According to r2SCAN+rVV10, monoclinic C12H12NO2P [No. 4] has an electron effective mass along b of 3.7 mₑ, an electron mass in a direction 11° away from the perpendicular to the b–c plane of 6.9 mₑ and a me* at 11° from c of 30 mₑ.